First-principles data

[HSE06] GaSiTe3 [P-31m, #162]: theoretical min. direct gap = 0.85 eV, theoretical energy gap including spin-orbit interaction = 0.41 eV, theoretical minimum vertical band gap in the presence of SOC = 0.62 eV
[r2SCAN+rVV10] In2Ga2SiTe4 [P-4, #81]: theoretical min. direct gap = 1.42 eV
[HSE06] potassium samarium fluoride KSmF4 [Pnma, #62] (remark: 4f levels left out): theoretical min. direct gap = 9.61 eV
[r2SCAN] ZnGeF4 [P2_1, #4]: theoretical min. direct gap = 2.70 eV